Simulation summary

[PBE+D3(BJ)] CuPt-ordered InAlP2 (space group R3m): unit cell volume (hexagonal axes, 12 atoms) = 274.6 Å³